First-principles data

Within rev-vdW-DF2, SnPtS2TeSe in No. 12 (remark: doubtful: it includes the strain energy of another functional's geometry) is found to have an energy relative to the composition-weighted average of SnPtS2Te2 and SnPtS2Se2 in their P2/m forms of -1.072 meV/atom. Within r2SCAN meta-GGA, Zr2B in I4/m is found to have an average volume per atom of 16.5 A^3/atom. Within r2SCAN+U shifted to the HSE06 gap, NiTi3Sn2(PO4)6 in R3 is found to have a long-wavelength refractive index of 1.88, an optical permittivity ε_opt of 3.53, a refractive index at 589 nm of 1.94, a birefringence in the long-wavelength limit of 0.029, a birefringence at 589 nm of 0.032 and an Abbe number Vd of 21. TlICl in I4/mmm was studied in r2SCAN with spin–orbit coupling, where its valence-band spin splitting equals 0.00 meV, its coefficient α of the SOC-induced valence-band spin splitting equals 0.00 eV Å, its conduction-electron spin splitting equals 0.00 meV and its k-linear conduction-band spin-splitting coefficient equals 0.00 eV Å. Within r2SCAN meta-GGA, BaCu2InS4 in I-42m is found to have a bare plasma frequency ωpl of 1.72 eV, a square root of the mean-square Fermi velocity of 2.76 ×10⁵ m/s, a resistivity–mean free path product (ρλ) of 49.9 ×10⁻¹⁶ Ω m², a smallest intraband plasma frequency of 1.05 eV, a maximum plasma energy ħω_p of 1.98 eV and a resistivity scaling figure of merit ρλ for the best axis of 39.7 ×10⁻¹⁶ Ω m². Mg3Ag7Hg2(100) in No. 12 was studied in r2SCAN meta-GGA, where its specific surface energy equals 0.77 J/m2. Within r2SCAN+U, La3FeO7 in Cmcm is found to have an average volume per atom of 14.1 A^3/atom. Within r2SCAN meta-GGA, Y3Rh2Ge3 in No. 63 is found to have a bare plasma frequency ωpl of 2.89 eV, a square root of the mean-square Fermi velocity of 4.08 ×10⁵ m/s, a resistivity–mean free path product (ρλ) of 26.4 ×10⁻¹⁶ Ω m², a smallest intraband plasma frequency of 2.04 eV, a maximum plasma energy ħω_p of 3.83 eV and a resistivity scaling figure of merit ρλ for the best axis of 17.5 ×10⁻¹⁶ Ω m². Within r2SCAN meta-GGA, BaRuZn3 in No. 74 is found to have a Ba 5p PDOS per atom integrated over occupied states of 6.0, a centroid of the occupied Ba 5p PDOS (EF = 0) of -13.91 eV, a Ru 4d PDOS per atom integrated over occupied states of 8.2, a centroid of the occupied Ru 4d PDOS (EF = 0) of -1.62 eV, a Zn 3d PDOS per atom integrated over occupied states of 10 and a centroid of the occupied Zn 3d PDOS (EF = 0) of -7.05 eV. Ba2CaPb2Sn4 in C2/m was studied in r2SCAN+rVV10, where its ΔEf equals -0.60 eV per atom. Within HSE06 hybrid DFT, BaZnCl4 in No. 60 is found to have a theoretical energy gap of 6.25 eV. Within DFT (PBEsol), MnZn3Se4 in No. 215 is found to have a hole effective mass (harmonic mean over directions) of 0.745 mₑ, an isotropic shear modulus μ (Hill approximation) of 22.47 GPa, a Young's modulus E in the Hill approximation of 55.06 GPa, a C11 of 59.47 GPa, a C12 of 20.29 GPa and a C44 of 24.63 GPa.